Simulation summary

| Formula | Symmetry | System | Theory | Remark | Result | experimental value |
|---|---|---|---|---|---|---|
| SrZr(PO4)2 | #2 | O vacancy defect, site 2i at 0.31 0.9 0.58, in the growth that favours it most | r2SCAN with HSE06 band edges | further charges may be stable | defect formation energy at the valence band maximum (q = +2) -4.92 eV; defect formation energy at the valence band maximum (q = +1) -1.44 eV; defect formation energy at the valence band maximum (q = 0) 1.21 eV | - |
| Hf2ZrGeO8 | #121 | - | r²SCAN | - | peak center of the strongest Raman line 341 1/cm; percent area of the most intense Raman band 22; Raman scattering efficiency of the most intense mode 100 ×10⁻⁹ per cm per sr; differential Raman cross section per unit volume summed over all lines 460 ×10⁻⁹ per cm per sr; average electronic contribution to the dielectric constant 4.61 | - |
| BeS | #164 | - | HSE06+D3(BJ) | doubtful: it includes the strain energy of another functional's geometry | heat of formation -1.12 eV per atom | BeS (sphalerite, F-43m): formation enthalpy -56.1 kcal/mol (powder) |
| Mg4TeSe3 | #160 | at 300 K | r2SCAN+rVV10 | - | 50% thermal conductivity accumulation frequency 50 1/cm; 90% thermal conductivity accumulation frequency 95 1/cm | - |
| Zr3SnS | #62 | - | r²SCAN | - | imaginary part of the dielectric constant due to interband transitions at 0.5 eV 68; imaginary part of the dielectric constant due to interband transitions at 0.75 eV 52; imaginary part of the dielectric constant due to interband transitions at 1 eV 37; imaginary part of the dielectric constant due to interband transitions at 1.25 eV 31; imaginary part of the dielectric constant due to interband transitions at 1.5 eV 26; imaginary part of the dielectric constant due to interband transitions at 2 eV 20 | - |
| Pb2Rh2O7 pyrochlore | - | - | r²SCAN | - | principal EFG component Vzz at the Pb site -17.4 ×10²¹ V/m²; lead electric field gradient (EFG) asymmetry parameter 0.00; principal EFG component Vzz at the Rh site -1.99 ×10²¹ V/m²; rhodium electric field gradient (EFG) asymmetry parameter 0.00 | - |
| K2Ag2HgCl6 | #12 | - | r2SCAN+rVV10 | - | E above hull 45 meV per atom; cohesive energy Ec 2.81 eV per atom; crystal density 4.07 g/cm^3; energy of formation including the spin-orbit interaction -1.276 eV per atom | - |
| Rb3Bi2Br3Cl6 | #150 | - | r2SCAN+rVV10 | - | heat of formation -1.58 eV per atom | - |
| Ti2ON (110) surface | #123 | terminated by Ti2ON over Ti2ON | r²SCAN | - | work function φ 2.48 eV | - |
| RhSi in contact with Si (001), with O segregated at the interface | - | - | r²SCAN | - | interface energy 0.53 J m-2 | - |
| CuIn5S8 | #216 | at 600 K | r²SCAN | - | frequency below which phonons contribute 50% of κL in 100 nm grains 42 1/cm; frequency below which phonons contribute 90% of κL in 100 nm grains 113 1/cm | - |
| Cu3Zn2Ga | #13 | - | r²SCAN | - | heat of formation -0.10 eV per atom | - |